Computed values

Hf₁₁Ge₅O₃₂ (space group P2, no. 3)
functional: HSE06
cell volume V (48 atoms): 533.3 Å³

K₂NaAcCl₆ (space group P2₁/c, no. 14)
functional: r²SCAN+rVV10
cell volume V: 600.0 Å³
number of formula units Z: 2
volume per atom: 30.00 Å³

Ag16BiAl7B8Se32 (space group P1)
functional: r²SCANh
cell volume V: 1409 Å³
number of formula units Z: 1
volume per atom: 22.01 Å³

wurtzite InN (space group P63mc)
functional: PET-MAD-S 1.6 (machine-learned potential)
cell volume V: 62.18 Å³
number of atoms in the cell: 4